Simulation summary

[DFT (r2SCAN)] Cs₂InGaSe₄ (C2, no. 5): conventional cell volume = 588.4 Å³, number of atoms in the cell = 16
[r²SCAN+SOC] BaRhSnGe2 (I4mm): conventional cell volume = 230.1 Å³, number of formula units Z = 2
[r²SCAN+rVV10] Ga₂SnSiS₆ (P1, no. 1): conventional cell volume = 230.5 Å³, number of formula units Z = 1
[DFT-PBEsol] AgCa₂YSe₄ (I4/mmm, no. 139): conventional cell volume = 387.5 Å³, number of atoms in the cell = 16, volume per atom = 24.22 Å³
[DFT-PBEsol] MnPtAgPb (P-42m): conventional cell volume = 285.0 Å³, number of atoms in the cell = 16
[DFT (r2SCAN)] NbMoO₅(OH) (P2₁, no. 4): conventional cell volume (18 atoms) = 201.8 Å³, volume per atom = 11.21 Å³
[GFN1-xTB (tight binding)] InAl₆PAs₆ (Imm2, no. 44): conventional cell volume = 622.6 Å³, number of atoms in the cell = 28
[DFT (r2SCAN)] Fe4Ni2Pt (P4/mmm): conventional cell volume = 92.26 Å³, number of atoms in the cell = 7
[PET-OMAD-S (machine-learned potential)] Li2TaVO6 (P4/m): conventional cell volume = 103.7 Å³, number of atoms in the cell = 10
[SCAN] galaxite (MnAl₂O₄): conventional cell volume (56 atoms) = 547.1 Å³
[DFT (LDA)] Cs₂AuTlI₆ (P4/mmm, no. 123): conventional cell volume (Z = 1) = 395.1 Å³
[PET-OMAD-S (machine-learned potential)] BaPtAl₂ (Cmcm, no. 63): conventional cell volume (16 atoms) = 380.2 Å³
[DFT (r2SCAN)] BaVAg₆ (C2/m, no. 12): conventional cell volume = 3381 Å³, number of atoms in the cell = 160
[DFT (r2SCAN)] CrNiGe (Pnma): conventional cell volume (12 atoms) = 160.8 Å³
[DFT (r2SCAN)] ScMgV₂Al₃ (P-6m2, no. 187): conventional cell volume = 119.7 Å³, number of formula units Z = 1
[N12] HfCo2Al5 (I4/mmm): conventional cell volume = 224.3 Å³, number of atoms in the cell = 16